rhombohedral AgSeSnTe [R-3m] by r2SCAN+rVV10 => electric field gradient Vzz at Ag 0.67 ×10²¹ V/m², EFG asymmetry (Ag) 0.00, electric field gradient Vzz at Sn 1.80 ×10²¹ V/m², EFG asymmetry (Sn) 0.00, electric field gradient Vzz at Te 3.65 ×10²¹ V/m², EFG asymmetry (Te) 0.00
rhombohedral Cu2SeY2 [R-3m] by r2SCAN => electric field gradient Vzz at Se -0.94 ×10²¹ V/m², EFG asymmetry (Se) 0.00
monoclinic C10H14CuIS2 [C2/m] by r2SCAN+rVV10 => electric field gradient Vzz at Cu -1.23 ×10²¹ V/m², EFG asymmetry (Cu) 0.65, Cu NQCC (absolute value) 6.54 MHz, highest nuclear quadrupole resonance frequency of copper 3.49 MHz, electric field gradient Vzz at S -23.0 ×10²¹ V/m², EFG asymmetry (S) 0.63
rhombohedral Rh4VZn3 [R-3m] by r2SCAN => electric field gradient Vzz at V -0.42 ×10²¹ V/m², EFG asymmetry (V) 0.00, V NQCC (absolute value) 0.530 MHz, highest nuclear quadrupole resonance frequency of vanadium 0.114 MHz
orthorhombic Eu5In2Sb6 [Pbam] by r2SCAN+rVV10 => electric field gradient Vzz at In 6.44 ×10²¹ V/m², EFG asymmetry (In) 0.47, In NQCC (absolute value) 120 MHz, highest nuclear quadrupole resonance frequency of indium 19.7 MHz
hexagonal CuGaMn [P-62m] by r2SCAN => electric field gradient Vzz at Mn -2.21 ×10²¹ V/m², EFG asymmetry (Mn) 0.28, Mn NQCC (absolute value) 17.7 MHz, highest nuclear quadrupole resonance frequency of manganese 5.22 MHz, electric field gradient Vzz at Ga 6.07 ×10²¹ V/m², EFG asymmetry (Ga) 0.07
RbTlNpBr6 [P-31c] by r2SCAN+U => electric field gradient Vzz at Rb 1.87 ×10²¹ V/m², EFG asymmetry (Rb) 0.00, Rb NQCC (absolute value) 6.02 MHz, highest nuclear quadrupole resonance frequency of rubidium 3.01 MHz, electric field gradient Vzz at Tl 4.93 ×10²¹ V/m², EFG asymmetry (Tl) 0.00
orthorhombic Ag2BaGeSe4 [I222] by r2SCAN+rVV10 => electric field gradient Vzz at Ge 1.27 ×10²¹ V/m², EFG asymmetry (Ge) 0.07, Ge NQCC (absolute value) 6.00 MHz, highest nuclear quadrupole resonance frequency of germanium 1.00 MHz, electric field gradient Vzz at Se 29.2 ×10²¹ V/m², EFG asymmetry (Se) 0.67
monoclinic K2O7Rb2V2 [C2/m] by r2SCAN => electric field gradient Vzz at Rb -2.81 ×10²¹ V/m², EFG asymmetry (Rb) 0.61, Rb NQCC (absolute value) 9.08 MHz, highest nuclear quadrupole resonance frequency of rubidium 4.81 MHz, electric field gradient Vzz at V 4.21 ×10²¹ V/m², EFG asymmetry (V) 0.33
trigonal Br9CaRb3Sn2 [P-3m1] by r2SCAN+rVV10 => electric field gradient Vzz at Ca 0.092 ×10²¹ V/m², EFG asymmetry (Ca) 0.00, Ca NQCC (absolute value) 0.090 MHz, highest nuclear quadrupole resonance frequency of calcium 0.019 MHz, electric field gradient Vzz at Sn -0.049 ×10²¹ V/m², EFG asymmetry (Sn) 0.00
Cu2ZrTe2S [C2/m] by r2SCAN => electric field gradient Vzz at Zr 4.33 ×10²¹ V/m², EFG asymmetry (Zr) 0.01, Zr NQCC (absolute value) 18.4 MHz, highest nuclear quadrupole resonance frequency of zirconium 5.53 MHz, electric field gradient Vzz at S 4.80 ×10²¹ V/m², EFG asymmetry (S) 0.57
monoclinic CuHPO3·2H2O [P21/c] by r2SCAN+rVV10 => electric field gradient Vzz at Cu -17.8 ×10²¹ V/m², EFG asymmetry (Cu) 0.48, Cu NQCC (absolute value) 94.7 MHz, highest nuclear quadrupole resonance frequency of copper 49.1 MHz, electric field gradient Vzz at P -2.16 ×10²¹ V/m², EFG asymmetry (P) 0.33
cubic Fr2I6LiYb [Fm-3m] by r2SCAN+rVV10 => electric field gradient Vzz at Fr -0.37 ×10²¹ V/m², EFG asymmetry (Fr) 0.00, electric field gradient Vzz at Li 0.00 ×10²¹ V/m², electric field gradient Vzz at I 15.5 ×10²¹ V/m², EFG asymmetry (I) 0.17, I NQCC (absolute value) 258 MHz
trigonal CoFNa2Te2 [P-3m1] by r2SCAN => electric field gradient Vzz at Co 3.50 ×10²¹ V/m², EFG asymmetry (Co) 0.00, Co NQCC (absolute value) 35.6 MHz, highest nuclear quadrupole resonance frequency of cobalt 7.63 MHz, electric field gradient Vzz at F -2.03 ×10²¹ V/m², EFG asymmetry (F) 0.00
tetragonal Ba2CaPd4Sn3 [P-4m2] by r2SCAN => electric field gradient Vzz at Ba -4.77 ×10²¹ V/m², EFG asymmetry (Ba) 0.12, Ba NQCC (absolute value) 27.2 MHz, highest nuclear quadrupole resonance frequency of barium 13.7 MHz, electric field gradient Vzz at Ca 3.90 ×10²¹ V/m², EFG asymmetry (Ca) 0.00
orthorhombic B3CV3 [Cmcm] by r2SCAN => electric field gradient Vzz at C -1.39 ×10²¹ V/m², EFG asymmetry (C) 0.01